Computed values

We ran HSE06 + spin-orbit coupling on electrons as charge carriers in melilite-type Ba$_2$ZnGe$_2$OS$_6$ and found that its thermoelectric power at 300 K and a carrier density of 1e+18 cm⁻³ is -337 μV K⁻¹, its thermoelectric power at 300 K and a carrier density of 1e+19 cm⁻³ is -154 μV K⁻¹ and its thermoelectric power at 300 K and a carrier density of 1e+20 cm⁻³ is -44 μV K⁻¹.

When cubic CuAu$_3$(111) on a tetragonal Zr$_2$Si(001) substrate, coincidence cell 2 is calculated with r2SCAN+rVV10, the separation work is 3.76 J/m2, the shortest film–substrate distance is 2.47 Å and the junction contact potential is 1.17 eV.

When Ba$_8$RhPtAu$_2$ (P2/m, monoclinic) is calculated with r2SCAN, the Ba-5d N(E$_F$) per eV per Ba atom is 0.47, the Rh-4d N(E$_F$) per eV per Rh atom is 0.12, the Pt-5d N(E$_F$) per eV per Pt atom is 0.046 and the Au-5d N(E$_F$) per eV per Au atom is 0.015.

When Mg$_5$Pd$_2$AuIn$_2$ (P4/mbm, tetragonal) is calculated with r2SCAN, the reflectivity (450 nm) is 76 %, the reflectivity (550 nm) is 83 %, the reflectivity (633 nm) is 84 % and the reflectivity (650 nm) is 84 %.

We ran r2SCAN+rVV10 on C$_{16}$H$_8$F$_3$I$_3$N$_2$ (Pc, monoclinic) and found that its ΔE$_f$ is -0.09 eV/atom.

When Ga$_2$PSe (P6$_3$mc, hexagonal) is calculated with GLLB-SC, the calculated minimum direct gap minus fundamental gap from GLLB-SC is 0.00 eV.

We ran r2SCAN+rVV10 on potassium zinc bromide (KZn₂Br₅) (P2₁/m, no. 11) and found that its electron effective mass is 0.34 mₑ.

When RhPd2In4 (I4/mmm) is calculated with r2SCAN, the number of electrons in occupied 4d states per Rh atom is 8.5, the occupied Rh 4d band center relative to the Fermi level is -2.45 eV, the number of electrons in occupied 4d states per Pd atom is 9.4, the occupied Pd 4d band center relative to the Fermi level is -3.57 eV, the number of electrons in occupied 5s states per In atom is 1.0 and the occupied In 5s band center relative to the Fermi level is -6.57 eV.

We ran r2SCAN on CaGd$_2$Ni$_2$Sn$_7$ (Cmmm, orthorhombic) and found that its site magnetic moment (max.) is 7.20 μB, its spontaneous magnetization is 0.00 T, its absolute spin polarisation at the Fermi level is 0.00 % and its energy by which FM order is favored over the best competing order is -5 meV per magnetic atom.

We ran r2SCAN on CaFe$_6$Ge$_6$ (P6/mmm, hexagonal) and found that its elastic stiffness C11 is 228 GPa, its elastic stiffness C12 is 61.8 GPa, its elastic stiffness C13 is 49.5 GPa, its elastic stiffness C33 is 315 GPa and its elastic stiffness C44 is 67.5 GPa.

We ran r2SCAN shifted to the HSE06 gap on FrBe2F5 (C2) and found that its direct-transition absorption onset at α = 1 × 10⁴ cm⁻¹ is 9.03 eV, its calculated excess of the optical onset over the energy gap is 0.21 eV, its direct-transition absorption onset at α = 10 × 10⁴ cm⁻¹ is 10.11 eV, its optical absorption coefficient for vertical transitions at a wavelength of 589 nm is 0.00 per μm and its photovoltaic efficiency limit of a 0.5 μm film from direct optical transitions is 0.0 %.

We ran an optimally tuned hybrid (PBE-based) on Nb$_2$As$_4$O$_{15}$ (P2$_1$, monoclinic) and found that its tuned SR EXX fraction is 30.4 % and its spatial spread of the Wannier orbital on which the hybrid functional is tuned is 1.42 Å².